{"compound": "hexagonal Br2 I1 Tl3", "space_group": "P6̄m2, No. 187", "method": "DFT-PBEsol", "unit cell volume (Z = 1) [Å³]": 221.1}
{"compound": "tetragonal Ag1 Cd1 Cu1 S4 Si1", "space_group": "I4̄, No. 82", "method": "DFT-r2SCAN", "unit cell volume [Å³]": 329.1, "number of atoms in the cell": 16}
{"compound": "KLiNb2O6", "space_group": "R3m", "method": "DFT-r2SCAN", "unit cell volume (hexagonal axes) [Å³]": 466.6, "number of formula units Z": 3, "volume per atom [Å³]": 15.55}
{"compound": "tetragonal C4 Ta3 Ti1", "space_group": "P4/mmm, No. 123", "method": "DFT-r2SCAN", "unit-cell volume [Å³]": 87.16, "number of formula units Z": 1, "volume per atom [Å³]": 10.90}
{"compound": "B2 HfRu", "method": "DFT-r2SCAN", "conventional cell volume [Å³]": 33.57, "number of formula units Z": 1}
{"compound": "rhombohedral Mg1 S5 Zn4", "space_group": "R3m, No. 160", "method": "CHGNet 0.3.0 (machine-learned potential)", "volume of the unit cell (hexagonal axes, 30 atoms) [Å³]": 624.3}
{"compound": "tetragonal Mg6 N1 P1 Zn2", "space_group": "P4/mmm, No. 123", "method": "PET-OMat-S (machine-learned potential)", "conventional cell volume [Å³]": 196.9, "number of formula units Z": 1}
{"compound": "cubic Sb1 Ta1", "space_group": "P2₁3, No. 198", "method": "DFT-r2SCAN", "unit cell volume [Å³]": 158.9, "number of formula units Z": 4}
{"compound": "orthorhombic Ga1 Sr1 Zn1", "space_group": "Imm2, No. 44", "method": "DFT-r2SCAN", "unit-cell volume [Å³]": 282.3, "number of formula units Z": 4, "volume per atom [Å³]": 23.52}
{"compound": "cubic Al1 Ge1 Ni1", "space_group": "F4̄3m, No. 216", "method": "DFT-PBEsol", "unit cell volume (Z = 4) [Å³]": 174.1}
{"compound": "orthorhombic Be1 Cd3 Se1 Te3", "space_group": "Amm2, No. 38", "method": "MACE-MPA-0+D3(BJ) (machine-learned potential)", "volume of the unit cell (16 atoms) [Å³]": 476.8}
{"compound": "tetragonal Ta1 V2", "space_group": "I4/mmm, No. 139", "method": "r2SCAN+SOC", "unit-cell volume (6 atoms) [Å³]": 89.22}
{"compound": "monoclinic Mo1 Re1 Si2", "space_group": "P2₁, No. 4", "method": "DFT-r2SCAN", "unit cell volume [Å³]": 111.1, "number of atoms in the cell": 8, "volume per atom [Å³]": 13.89}
{"compound": "tetragonal Ca1 Pt2 Zn4", "space_group": "P4₂/mnm, No. 136", "method": "DFT-r2SCAN", "volume of the conventional unit cell (14 atoms) [Å³]": 237.0}
{"compound": "triclinic S3 Se1 Si4", "space_group": "P1̄, No. 2", "method": "r2SCAN+D4", "cell volume V [Å³]": 321.3, "number of formula units Z": 2}
{"compound": "rhombohedral Co12 Fe2 La2 Zn3", "space_group": "R32, No. 155", "method": "DFT-r2SCAN", "unit cell volume (hexagonal axes) [Å³]": 783.8, "number of atoms in the cell": 57}
{"compound": "Nb2Pt3", "space_group": "Immm", "method": "MACE-MPA-0 (machine-learned potential)", "unit cell volume (Z = 2) [Å³]": 163.5}
{"compound": "orthorhombic C2 Hg1 N2 Pd1", "space_group": "Imm2, No. 44", "method": "r2SCAN+rVV10", "unit cell volume (Z = 2) [Å³]": 201.5}
{"compound": "Cs2Na3LiAsP", "space_group": "Pm", "method": "PET-OMat-S (machine-learned potential)", "unit cell volume [Å³]": 257.3, "number of formula units Z": 1}
{"compound": "trigonal Br6 Hf1 Li2", "space_group": "P3̄1m, No. 162", "method": "HSE06+D3", "unit cell volume (9 atoms) [Å³]": 248.0}
{"compound": "PbTa2O5F2", "space_group": "Fmm2", "method": "r2SCAN+rVV10", "unit cell volume [Å³]": 505.6, "number of atoms in the cell": 40}
{"compound": "monoclinic Al4 Ga1 In1 N6", "space_group": "Cm, No. 8", "method": "MACE-MPA-0 (machine-learned potential)", "cell volume (Z = 2) [Å³]": 279.0}
{"compound": "monoclinic Bi1 Nb1 O3 Se1", "space_group": "P2₁/m, No. 11", "method": "DFT-PBE", "unit cell volume [Å³]": 241.2, "number of atoms in the cell": 12}
{"compound": "monoclinic boron sulfide", "method": "DFT-r2SCAN", "unit-cell volume [Å³]": 851.6, "number of atoms in the cell": 40, "volume per atom [Å³]": 21.29}